## rhombohedral BaBiO3 in R-3, electrons
HSE06 with spin–orbit coupling results
S at carrier concentration 1e+18 cm⁻³ and T = 600 K: -482 μV K⁻¹
S at carrier concentration 1e+19 cm⁻³ and T = 600 K: -313 μV K⁻¹
S at carrier concentration 1e+20 cm⁻³ and T = 600 K: -138 μV K⁻¹

## MgNi$_4$CoO$_8$ in P$\bar{1}$
r²SCAN+U results
d$_{NN}$(Co–O): 1.86 angstrom
d$_{NN}$(Ni–O): 1.87 angstrom
d$_{NN}$(Mg–O): 2.07 angstrom

## RhPd$_3$ in I4/mmm
r2SCAN meta-GGA results
remark: doubtful: two programs disagree under PBEsol
average DOS within approximately ±0.2 eV of the Fermi level: 0.948 states/eV per atom
largest atomic spin magnetic moment: 1.336 Bohr magnetons
directionally averaged bare plasma frequency: 6.097 eV
in-plane Drude plasma frequency: 6.489 eV

## TlVTe3 in C2221
HSE06 hybrid DFT results
mean atomic volume: 29.9 Å³ per atom

## Mo$_2$Co$_3$Ni in P$\bar{6}$m2
HSE06 hybrid DFT results
computed band gap: 0.00 eV

## GaTi4Te8 in F-43m
r²SCAN+rVV10 results
n(Ga 4s) per atom summed over filled states: 1.2
centre of gravity of the occupied Ga 4s states with respect to the Fermi energy: -7.27 eV
n(Ga 4p) per atom summed over filled states: 1.9
n(Ti 3d) per atom summed over filled states: 2.8
centre of gravity of the occupied Ti 3d states with respect to the Fermi energy: -1.84 eV
n(Te 5s) per atom summed over filled states: 1.8

## XeF2 in I4/mmm, at 4 GPa
HSE06+D3 results
lowest zone-centre optic mode frequency (negative when imaginary): 160.9 1/cm

## C14 Be2W in P63/mmc
HISS results
average DOS within approximately ±0.4 eV of the Fermi level: 0.161 states/eV per atom

## Hf$_2$PtSe$_2$S$_2$Te$_2$ in Cm
rMGGAC results
computed band gap: 0.44 eV

## Ruddlesden-Popper Sr2HfO4 in I4/mmm, interstitial Hf, in the growth that favours it most
r²SCAN with HSE06 band edges results
remark: further charges may be stable; The perfect crystal gains by a distortion that a defect or a carrier set off in another calculation, so it is probably unstable at 0 K, and these numbers are for the undistorted form
formation energy with the Fermi level at midgap: -0.80 eV

## In$_7$Ga$_2$Bi$_2$ in C2/m
r2SCAN meta-GGA results
d$_{NN}$(In–Ga): 2.98 angstrom
d$_{NN}$(Ga–Bi): 3.12 angstrom
In–In nearest-neighbor distance: 3.17 angstrom

## RhPt$_2$Al$_3$ in P4/mmm
r2SCAN meta-GGA results
remark: metallic, and in good metals electrons carry most of the heat
B/G: 4.29
compressional wave velocity: 4.90 km s⁻¹
v$_t$: 2.06 km s⁻¹
average sound velocity: 2.33 km s⁻¹
Debye temperature θ$_D$: 288 K
κ$_{ph}$,min: 0.86 W/m·K

## Mg$_2$LaWO$_6$ in R3
r2SCAN meta-GGA results
formation enthalpy: -2.89 eV atom⁻¹

## BaSn$_2$VF$_8$ in P$\bar{1}$
r²SCAN+U results
average net Bader charge per Ba atom: 1.75 e
average net Bader charge per Sn atom: 1.57 e
average net Bader charge per V atom: 1.63 e
average net Bader charge per F atom: -0.81 e

## Zr$_2$Ni$_3$Al$_5$ in Cmc2$_1$
r2SCAN meta-GGA results
plasma frequency: 3.10 eV
r.m.s. Fermi speed: 3.79 ×10⁵ m/s
resistivity–mean free path product (ρλ): 20.3 ×10⁻¹⁶ Ω m²
ħω_p,min: 1.44 eV
maximum plasma energy ħω_p: 4.57 eV
resistivity scaling figure of merit ρλ for the best axis: 9.77 ×10⁻¹⁶ Ω m²

## CaAg$_3$In$_2$ in P6$_3$/mmc
r2SCAN meta-GGA results
resistivity × MFP, worst axis: 14.0 ×10⁻¹⁶ Ω m²

## C$_{14}$H$_{10}$BrN$_3$ in Cc
r²SCAN+rVV10 results
energy above the convex hull: 311 meV/atom
crystal binding energy relative to isolated atoms: 5.18 eV atom⁻¹
ρ: 1.66 g/cm^3

## RuCo$_4$Ni in P3m1
DFT (PBEsol) results
remark: doubtful
E$_{MCA}$ (positive: easy axis, negative: easy plane): -0.049 meV/atom
volumetric magnetocrystalline anisotropy K$_{mc}$ (positive for easy axis, negative for easy plane): -0.712 MJ/m³

## PrRh3B in Pm-3m, (111) surface, ending in half a plane of B over PrRh3
r2SCAN meta-GGA results
WF: 4.14 eV

## Sr$_2$ScSbO$_6$ in P2$_1$/c
r2SCAN meta-GGA results
mean atomic volume: 13.0 Å³ per atom

## KNa$_2$PtO$_2$ in Pnnm
r2SCAN meta-GGA results
density of states effective mass for electrons: 20 mₑ
effective DOS N$_c$ (T = 300 K): 2.3e+21 per cm³
energy distance to the next-lowest conduction band with the same spin orientation: 1.64 eV
hole effective mass m$_p$*: 12 mₑ
m$_{dh}$*: 10 mₑ
effective density of states for holes at room temperature: 8.2e+20 per cm³

## α-USi$_2$ (100), 3.8-Å-thick slab
BEEF-vdW results
surface formation energy: 1.88 J m-2

## Bi$_2$NiO$_6$ in Pnnm
r²SCAN+U results
d$_{NN}$(Ni–O): 1.99 angstrom
d$_{NN}$(Bi–O): 2.08 angstrom

## Pt$_5$CdGe in P4/mmm
r2SCAN meta-GGA results
mean atomic volume: 16.3 Å³ per atom